First-principles data

Compound, Space group, System, Functional, Result
Ca3MgCuSe5, Imm2, -, DFT-PBEsol, density of electronic states g(E) within roughly 0.4 eV on either side of the Fermi level 0.412 states/eV per atom
Nb2TaCN2, P3m1, "O substituting for C (O_{C}) (site 1 of 2), 1 in 8", HISS, density of electronic states g(E) within roughly 0.4 eV on either side of the Fermi level 0.217 states/eV per atom
HfPd9Sn2, P4/mmm, "neutral Hf-on-Pd antisite (site 1 of 4), 24-atom cell", MS1, density of electronic states g(E) within roughly 0.4 eV on either side of the Fermi level 0.423 states/eV per atom
ordered Y3Ru2Zn0.5Cd0.5, P4/mmm, "-2.25% uniaxial strain along [001], other dimensions held", DFT-PBEsol, density of electronic states g(E) within roughly 0.4 eV on either side of the Fermi level 0.615 states/eV per atom; axial stress under uniaxial loading (tensile positive) -2.701 GPa
Pd14CrTe, P4/mmm, -, DFT-HSE06, density of electronic states g(E) within roughly 0.4 eV on either side of the Fermi level 0.673 states/eV per atom; spin polarization near EF 39.34 %; max. atomic spin moment ms 3.621 μ_B
ZrHf2Co6Si6, Fmmm, "Bi substituting for Si (Bi_{Si}) (site 2 of 2), 1 in 18", HSE12s, density of electronic states g(E) within roughly 0.4 eV on either side of the Fermi level 0.285 states/eV per atom
ordered MnSe0.125Te0.875, P3m1, on the lattice of Zn8SeTe7, r²SCAN+rVV10, density of electronic states g(E) within roughly 0.4 eV on either side of the Fermi level 0.335 states/eV per atom; spin polarization near EF -81.51 %; max. atomic spin moment ms 4.512 μ_B
Al2InY5, Fmmm, "neutral antisite Al on the Y sublattice (Al_{Y}) (4-fold site), 32-atom cell", DFT (LDA), density of electronic states g(E) within roughly 0.4 eV on either side of the Fermi level 1.094 states/eV per atom